Within r²SCAN+rVV10, tetragonal MgGeTeO₆ (space group P4₂nm, No. 102) is found to have a conventional cell volume (18 atoms) of 183.8 Å³.
monoclinic Cs₂Rb₂Cr₂O₅ (space group C2/c, No. 15) was studied in PBE+U, where its volume of the conventional unit cell equals 989.6 Å³, its number of formula units Z equals 4 and its volume per atom equals 22.49 Å³.
Within MACE-MPA-0 (machine-learned potential), Sc4HfGeSi2O14 (space group Cm) is found to have a unit cell volume of 565.1 Å³ and a number of atoms in the cell of 44.
Within r²SCAN, cubic Mn₄NH₃ (space group Pm3̄m, No. 221) is found to have a unit-cell volume of 64.24 Å³, a number of formula units Z of 1 and a volume per atom of 8.030 Å³.
CoGe2 (space group Fm-3m) was studied in MACE-MPA-0 (machine-learned potential), where its unit cell volume equals 180.8 Å³ and its number of formula units Z equals 4.
monoclinic Hg₄Zn₆Te₅SSe₄ (space group Pm, No. 6) was studied in PET-OMat-S (machine-learned potential), where its conventional cell volume equals 578.8 Å³ and its number of formula units Z equals 1.
Within r²SCAN, Ba2TiO3 (space group Immm) is found to have a unit-cell volume (Z = 2) of 213.4 Å³.
Al4Si (space group I4/m) was studied in PET-MAD-S 1.6 (machine-learned potential), where its conventional cell volume equals 154.9 Å³, its number of atoms in the cell equals 10 and its volume per atom equals 15.49 Å³.
Within revTPSS, cubic BaTiO3 (space group Pm-3m) is found to have a cell volume (Z = 1) of 64.24 Å³.
Within PBE+U, monoclinic MgNi₃V₄O₁₂ (space group C2/m, No. 12) is found to have a volume of the conventional unit cell of 404.4 Å³ and a number of formula units Z of 2.
orthorhombic Cs₈AgAuBr₆ (space group Immm, No. 71) was studied in MACE-MPA-0 (machine-learned potential), where its cell volume equals 1611 Å³ and its number of formula units Z equals 2.
monoclinic SnSi₃O₈ (space group C2/m, No. 12) was studied in PET-OMAD-S+D3(BJ) (machine-learned potential), where its unit cell volume equals 209.3 Å³ and its number of formula units Z equals 2.
Within vdW-DF2, orthorhombic BaMgF₄ (space group Cmc2₁, No. 36) is found to have a unit cell volume of 370.8 Å³ and a number of atoms in the cell of 24.
WGe2O6 (space group C222) was studied in GGA-PBE, where its conventional cell volume (18 atoms) equals 371.0 Å³.
monoclinic TlAl₁₅As₁₆S₄₈ (space group Cm, No. 8) was studied in optB86b-vdW, where its unit cell volume (Z = 2) equals 3467 Å³.
Al2TiTe5 (space group Cmcm) was studied in r²SCAN+rVV10, where its cell volume V equals 1056 Å³ and its number of formula units Z equals 4.